At the r²SCAN level, NiIrZnSn [F-43m] shows an electrons per atom (filled shells, Sn 5s) of 1.4, a band centre from the Fermi level (filled shells, Sn 5s) of -9.17 eV, an electrons per atom (filled shells, Sn 5p) of 3.1 and a band centre from the Fermi level (filled shells, Sn 5p) of -4.89 eV.
According to r²SCAN, Ca7ZrN6 [Ibam] has a formation energy of -1.13 eV/atom.
According to r²SCAN, a NpTi2O6(20-1) slab [C2/m] (remark: on (20−1), C next to Ti, H to O and Ti) has a barrier to splitting gaseous CH4 in r2SCAN of 1.237 eV, a barrier to splitting adsorbed CH4 in r2SCAN of 1.34 eV and a transition-state energy for splitting CH4 in r2SCAN of 1.24 eV.
At the isotropic Eliashberg theory in r2SCAN level, orthorhombic RhGe shows a superconducting temperature by isotropic Eliashberg theory of 2.1 K. As measured, it has a superconducting temperature of 0.96 K (B31 (MnP type)).
At the r²SCAN level, t-Na3SbS4 (remark: signs depend on the cell's orientation) shows an ions' part of the Pockels coefficient (r63) of 1.50 pm/V and an ions' part of the Pockels coefficient (r41) of 0.00 pm/V.
According to r²SCAN, ZrVPt6 [P4/mmm] has a resistivity times mean free path along worst axis of 19.8 ×10⁻¹⁶ Ω m² and a spin polarisation of current of 10 %.
According to PBEsol, a V3GaC2(10-10) slab [P6_3/mmc] has a work function of 4.29 eV.
According to r2SCAN+rVV10 with HSE06 band edges, S on Br's site in PrOBr [P4/nmm] (in the growth that favours it most) has a formation energy with Fermi level in mid gap of 0.35 eV.
According to HSE06 + spin-orbit coupling, hole-type charge carriers in Ba3WO6 [Fm-3m] has a Seebeck coefficient at 300 K (doping 1e+18 per cm³) of 827 μV/K, a Seebeck coefficient at 300 K (doping 1e+19 per cm³) of 628 μV/K, a Seebeck coefficient at 300 K (doping 1e+20 per cm³) of 430 μV/K and a Seebeck coefficient at 300 K (doping 1e+21 per cm³) of 234 μV/K.
At the LDA level, Mg3CdTe4 [P-4m2] (remark: without LO-TO splitting) shows a highest zone-center phonon frequency of 295 cm-1.
According to HSE06, K3SbTe3 [R3m] has a calculated smallest direct gap of 1.682 eV and a hole mass (harmonic mean over directions) of 0.725 m_e.
At the HSE06+D3 level, a neutral S vacancy in MoS2 [P63/mmc] shows a change of the net moment by a vacancy of 0.00 μB.